Simulation summary

crystal  symmetry  system  functional  result
Pt<sub>2</sub>Sc<sub>2</sub>O<sub>7</sub>  No. 227  Sc 2p3/2 core level  HSE06  core-level-to-VBM binding energy difference 398.93 eV
half-Heusler NbRuSb  No. 216  Ru 3d5/2 core level  HSE06  core-level-to-VBM binding energy difference 277.44 eV
InGa<sub>7</sub>As<sub>8</sub>  No. 216  As 3d5/2 core level  HSE06  core-level-to-VBM binding energy difference 40.03 eV
Ga<sub>4</sub>Sb<sub>3</sub>As  No. 215  Sb 3d5/2 core level  HSE06  core-level-to-VBM binding energy difference 524.92 eV
ZnIn<sub>4</sub>P<sub>4</sub>S  No. 160  Zn 2p3/2 core level  HSE06  core-level-to-VBM binding energy difference 1018.88 eV
alpha-Sr<sub>2</sub>VO<sub>4</sub>  -  Sr 3d5/2 core level  r2SCAN+U  core-level-to-VBM binding energy difference 133.14 eV
chalcopyrite CuBSe<sub>2</sub>  -  B 1s core level, reference: ZrB2, in space group 191  r2SCAN  core-level-to-VBM binding energy difference 189.95 eV; XPS binding energy shift 2.05 eV; initial-state shift 2.14 eV; final-state screening contribution to the chemical shift -0.09 eV
Ca<sub>2</sub>Nb<sub>2</sub>O<sub>7</sub> (calcium pyroniobate)  No. 227  O 1s core level  HSE06  core-level-to-VBM binding energy difference 527.44 eV
Y<sub>3</sub>ScO<sub>6</sub>  No. 148  Y 3d5/2 core level  HSE06  core-level-to-VBM binding energy difference 152.79 eV
ThNiSn  F-43m  Sn 3d5/2 core level  HSE06  core-level-to-VBM binding energy difference 481.36 eV
chalcopyrite copper aluminum diselenide  -  Al 2p3/2 core level  HSE06  core-level-to-VBM binding energy difference 73.56 eV
TaVO<sub>5</sub>  No. 62  V 2p core level, reference: vanadium, in space group 229  r2SCAN  core-level-to-VBM binding energy difference 514.58 eV; XPS binding energy shift 2.48 eV; initial-state shift 0.60 eV; final-state screening contribution to the chemical shift 1.89 eV